monoclinic KEu(SeO3)2 [C2/c, #15]
functional: DFT-r2SCAN
DOS effective mass md* of the conduction band: 18 mₑ
effective DOS Nc (T = 300 K): 2e+21 cm⁻³
ΔE to next CB (same spin): 0.00 eV
absolute energy difference between the majority- and minority-spin conduction band edges: 3.84 eV
mh: 5.7 mₑ
m*_DOS,h: 6.2 mₑ

Pnma Ru2Si(100) on I41/amd In2S3(001)
functional: r2SCAN+rVV10
remark: this method failed a lab check: work of separation
work of separation per unit area: 2.56 J/m²

rhombohedral ordered Ca0.5Ba0.5Se [R-3m, #166]
functional: DFT-PBEsol
lowest optical-branch frequency at the BZ center (negative for an imaginary mode): 95.62 1/cm
average κL at 300 K: 4.403 W m⁻¹ K⁻¹
κph(300 K) perpendicular to the c axis: 4.403 W m⁻¹ K⁻¹
c-axis lattice thermal conductivity at 300 K: 4.405 W m⁻¹ K⁻¹
direction-averaged lattice contribution to the thermal conductivity at 300 K with every element isotopically pure: 4.535 W m⁻¹ K⁻¹

orthorhombic Mg14ZnCrO16 [Pmmm, #47]
functional: r2SCAN+U
elastic stiffness constant C44: 142 GPa
elastic stiffness constant C55: 138 GPa
elastic stiffness constant C66: 150 GPa

SrScCoRuAg [P-1]
functional: DFT-r2SCAN
theoretical band gap: 0.0 eV

tetragonal Fe3Ni [I4/mmm, #139]
functional: r2SCAN+SOC
nickel orbital moment m_orb for S ∥ c: 0.052 Bohr magnetons
orbital moment μL of Ni for spins parallel to the a axis: 0.062 Bohr magnetons

rhombohedral GeSbTe3 [R-3, #148]
functional: DFT-HSE06
theoretical direct gap Eg^dir: 0.54 eV
theoretical band gap including spin-orbit coupling: 0.34 eV
theoretical direct band gap with SOC: 0.34 eV

orthorhombic FrRbSb3 [Fmmm, #69]
functional: r2SCAN+rVV10
cell volume per atom: 46 Å^3/atom

Pbcn W2C(101) on a F-43m BAs(111)B substrate, fit 2
functional: r2SCAN+rVV10 with HSE06 band edges
remark: this method failed a lab check: a barrier's change between two metals on one substrate
ΦBn: 1.29 eV
ΦBp: 0.463 eV

monoclinic Tl2Co3ScF12 [C2/m, #12]
functional: DFT-HSE06
theoretical band gap: 0.0 eV

orthorhombic CaRuIn4 [Pmma, #51]
functional: DFT-r2SCAN
N_3d(EF) of Ca in states/(eV·Ca atom): 0.32
N_4d(EF) of Ru in states/(eV·Ru atom): 1.06
N_5s(EF) of In in states/(eV·In atom): 0.037
N_5p(EF) of In in states/(eV·In atom): 0.46

rhombohedral MgGe(BO3)2 [R-3, #148]
functional: DFT-r2SCAN
cell volume per atom: 9 Å^3/atom

rhombohedral K4CaBr6 [R-3c, #167]
functional: r2SCAN+rVV10
calcium electric field gradient (Vzz): -0.057 ×10²¹ V/m²
calcium electric field gradient (EFG) asymmetry parameter: 0.00
Ca NQCC (absolute value): 0.057 MHz
highest nuclear quadrupole resonance frequency of calcium: 0.012 MHz
bromine electric field gradient (Vzz): 3.33 ×10²¹ V/m²
bromine electric field gradient (EFG) asymmetry parameter: 0.75

orthorhombic ZnInNS [Pmn21, #31], temperature: 300, grain: 20
functional: Boltzmann equation in r2SCAN+rVV10
r2SCAN BTE lattice thermal conductivity at 300 K, averaged over x, y and z: 27.61 W m⁻¹ K⁻¹
r2SCAN BTE phonon thermal conductivity κph in the direction of poorest heat conduction at 300 K: 23.48 W m⁻¹ K⁻¹
κL anisotropy (max/min) at 300 K from the r²SCAN phonon BTE: 1.38
average relative linewidth ⟨Γ/ω⟩ at 300 K from the r2SCAN phonon Boltzmann equation: 0.72 %
fraction of the phonon thermal conductivity carried by interband tunneling at 300 K (r2SCAN BTE): 0.23 %
r²SCAN+rVV10 κl,avg at T = 300 K and grain size d = 20 nm: 4.72 W m⁻¹ K⁻¹

Ba2SnBi [P4/mmm]
functional: DFT-HSE06
theoretical band gap: 0.0 eV

WFeCo2 [Fm-3m]
functional: DFT-r2SCAN
imaginary part of the interband dielectric function at 3 eV: 25
imaginary part of the interband dielectric function at 5 eV: 10